r²SCAN run on monoclinic Ca2 Nb1 O6 Y1 (Pc, monoclinic) finished: C11 = 212 GPa, C12 = 99.6 GPa, C13 = 68.9 GPa, C22 = 267 GPa, C23 = 88.4 GPa, C33 = 180 GPa
r²SCAN run on V5C2 (C2/c) finished: electron occupation of the 3d subshell per vanadium atom = 3.9, normalized first moment of the occupied V 3d projected density of states about EF = -2.11 eV, electron occupation of the 2p subshell per carbon atom = 3.4, normalized first moment of the occupied C 2p projected density of states about EF = -4.46 eV
r²SCAN+U run on triclinic CoCm2(SO4)2(TeO3)2 (P-1, triclinic) finished: electric field gradient (EFG) Vzz at sulfur nuclei = 2.01 ×10²¹ V/m², η of the EFG at S = 0.61, S quadrupolar coupling magnitude = 3.37 MHz, highest NQR transition frequency for S = 1.79 MHz
r²SCAN run on NaAg3S2 (Fd-3m) finished: incompressibility = 35 GPa
r²SCAN+SOC run on monoclinic Be1 F4 Sr1 (P21/c, monoclinic), valence-band holes (remark: The holes are so heavy that they may hop rather than move in bands, which the calculation assumes) finished: Seebeck coefficient at room temperature and a carrier concentration of 1e+18 cm⁻³ = 796 μV K⁻¹, Seebeck coefficient at room temperature and a carrier concentration of 1e+19 cm⁻³ = 598 μV K⁻¹, Seebeck coefficient at room temperature and a carrier concentration of 1e+20 cm⁻³ = 399 μV K⁻¹, Seebeck coefficient at room temperature and a carrier concentration of 1e+21 cm⁻³ = 202 μV K⁻¹
HSE06 run on LaCuSnS3 (P21/m) finished: calculated VBM–CBM gap = 1.5 eV
r²SCAN run on InTe (Fm-3m), +1.2% biaxial strain in the (111) plane finished: lowest zone-centre optic mode frequency (negative when imaginary) = 76.95 cm-1
r²SCAN+rVV10 shifted to the HSE06 gap run on hexagonal LaAg3(CN)6·3H2O (P63/mcm, hexagonal) finished: no(589 nm) = 1.90, index of refraction for c-polarized light (589 nm) = 1.98; vs observed: refractive index = 1.66 (at 589 nm, least principal value), refractive index = 1.699 (at 589 nm, greatest principal value)
HSE06+SOC run on trigonal O2 Se1 Sr2 Te1 Zn2 (P3m1, trigonal), valence-band holes finished: Seebeck coefficient at 600 K and a carrier concentration of 1e+18 cm⁻³ = 481 μV K⁻¹, Seebeck coefficient at 600 K and a carrier concentration of 1e+19 cm⁻³ = 283 μV K⁻¹, Seebeck coefficient at 600 K and a carrier concentration of 1e+20 cm⁻³ = 96 μV K⁻¹
r²SCAN run on hexagonal Ba1 Cs1 Hg4 (P6/mmm, hexagonal) finished: DOS(EF) (with SOC) = 0.52 per eV per atom
r²SCAN+rVV10 run on TeSe5 (C2) finished: calculated spin-orbit-corrected direct band-gap energy = 0.91 eV
r²SCAN+SOC run on CaBi2Se4 (R-3m), holes (remark: The undoped crystal's own electrons and holes change the coefficient by 10 μV/K or more up to 10¹⁸ per cm³ at 600 K and up to 10¹⁹ at 900 K, and the second set's often at heavier doping and lower temperature too. Those values, of which some even have their sign reversed, hang on the gap, and on giving electrons and holes the same relaxation time. r2SCAN usually makes a gap too narrow. HSE06 gives these bands a gap of 0.58 eV) finished: Seebeck coefficient at 600 K and a carrier concentration of 1e+18 cm⁻³ = 285 μV K⁻¹, Seebeck coefficient at 600 K and a carrier concentration of 1e+19 cm⁻³ = 307 μV K⁻¹, Seebeck coefficient at 600 K and a carrier concentration of 1e+20 cm⁻³ = 140 μV K⁻¹
r²SCAN run on KH2PO2 (C2/c) finished: largest ωLO among the polar modes = 2376 cm-1
r²SCAN+U run on monoclinic CeCm3(PO4)4 (Cm, monoclinic) finished: E above hull = 17 meV atom⁻¹, theoretical density = 6.67 g/cm3, net magnetic moment = 6 μB per formula unit
r²SCAN run on tetragonal Al2 As1 Sb1 (I-42d, tetragonal), (211) face finished: surface energy per unit area = 0.8 J m⁻²
r²SCAN run on orthorhombic Au2 Sc1 Y1 (Amm2, orthorhombic) (remark: elastically unstable) finished: C11 = 144 GPa, C12 = 77.8 GPa, C13 = 89.7 GPa, C22 = 111 GPa, C23 = 72.1 GPa, C33 = 151 GPa
r²SCAN run on Sc4Ir2Al (R-3m) finished: imaginary part of the dielectric constant due to interband transitions at 3 eV = 13, imaginary part of the dielectric constant due to interband transitions at 5 eV = 9.9
r²SCAN+rVV10 run on 6R-PbI2 finished: shear modulus of elasticity = 6.5 GPa, elastic modulus (E) = 16.9 GPa, Poisson's ratio ν = 0.30, theoretical density = 5.99 g/cm3, B = 14.0 GPa, A^U = 0.11; vs observed: PbI2 (CdI2 type, P-3m1): shear modulus = 6.59 GPa (298 K, Hill average from single-crystal constants, Brillouin scattering), Poisson's ratio = 0.313 (298 K, Hill average from single-crystal constants, Brillouin scattering), bulk modulus = 15.44 GPa (298 K, adiabatic, Hill average from single-crystal constants, Brillouin scattering); PbI2 (P-3m1): density = 6.16 g/cm³ (specific gravity)
PET-MAD-S 1.6+D3(BJ) (machine-learned potential) run on rhombohedral As2 In5 N1 P2 (R3m, rhombohedral), at 4 GPa finished: lowest zone-centre optic mode frequency (negative when imaginary) = 28.04 cm-1
r²SCAN+rVV10 run on CsCl-type RbBr (Pm-3m, cubic) finished: area-averaged γ of the equilibrium crystal shape (ECS) = 0.27 J m⁻², flatness of the Wulff construction = 1, elongation of the Wulff polyhedron = 1, Wulff crystal sphericity = 0.96, formation energy at a particle size of 5 nm = -1.913 eV per atom
r²SCAN+rVV10 shifted to the HSE06 gap run on triclinic Bi1 F6 O2 (P-1, triclinic) finished: refractive index n at 33° from [010] (λ = 589 nm) = 1.60, n (λ = 589 nm, E at 38° to a) = 1.81, refractive index at 44° from [001] at a wavelength of 589 nm = 2.04
r²SCAN run on amorphous Ni59Zr34Cu7 (remark: a learned potential made the glass) finished: isochoric specific heat capacity from harmonic phonons at 100 K = 0.229 kJ/(kg K), isochoric specific heat capacity from harmonic phonons at 150 K = 0.287 kJ/(kg K), isochoric specific heat capacity from harmonic phonons at 200 K = 0.314 kJ/(kg K), isochoric specific heat capacity from harmonic phonons at 250 K = 0.328 kJ/(kg K), isochoric specific heat capacity from harmonic phonons at room temperature = 0.336 kJ/(kg K), isochoric specific heat capacity from harmonic phonons at 400 K = 0.345 kJ/(kg K)
r²SCAN run on Cu2FeZr3S8 (R-3m) finished: mean atomic volume = 20 A^3/atom
r²SCAN run on hexagonal C2 W3 (P63/mmc, hexagonal) finished: theoretical density = 16.32 g/cm3, energy relative to the most stable decomposition products = 179 meV atom⁻¹, atomisation energy per atom = 7.79 eV per atom, total DOS at the Fermi energy = 0.31 per eV per atom